Calculated properties

With r²SCAN, we obtain for hexagonal CaNi4Zn (P-6m2) a bulk modulus of 125 GPa.
With MACE-MPA-0 (machine-learned potential), we obtain for triclinic ordered Hg0.5Zn0.5Se0.875S0.125 (P1) a bulk modulus of 48 GPa.
With r²SCAN, we obtain for trigonal ZrSn2O6 (P-31m) a bulk modulus of 202 GPa.
Calculations on CoPdAs4 (P2/m) with r²SCAN yield a bulk modulus of 130 GPa.